{"compound": "Al2AsSb", "space_group": "P3m1", "method": "PET-OMat-S (machine-learned potential)", "unit cell volume [Å³]": 107.2, "number of formula units Z": 1}
{"compound": "VZr2N3", "space_group": "Immm, no. 71", "method": "r2SCAN-L", "unit cell volume (12 atoms) [Å³]": 135.8}
{"compound": "ZnNa2S2", "space_group": "Ibam, no. 72", "method": "MACE-MPA-0 (machine-learned potential)", "unit-cell volume (Z = 4) [Å³]": 432.2}
{"compound": "ZnTa8", "space_group": "I4/mmm, no. 139", "method": "PET-OMat-S (machine-learned potential)", "cell volume V (18 atoms) [Å³]": 322.1, "volume per atom [Å³]": 17.89}
{"compound": "Cd3Hg3Sb2Br6", "space_group": "P-3m1, no. 164", "method": "r2SCAN+rVV10", "unit cell volume [Å³]": 445.2, "number of atoms in the cell": 14}
{"compound": "SnV3", "space_group": "Cmcm, no. 63", "method": "r2SCAN", "unit cell volume (16 atoms) [Å³]": 248.2, "volume per atom [Å³]": 15.51}
{"compound": "SrCaO2", "space_group": "R-3m", "method": "LDA", "unit-cell volume (hexagonal axes) [Å³]": 174.8, "number of formula units Z": 3, "volume per atom [Å³]": 14.57}
{"compound": "Ti3Mo5", "space_group": "P4/mmm", "method": "PBEsol", "unit cell volume [Å³]": 122.3, "number of formula units Z": 1}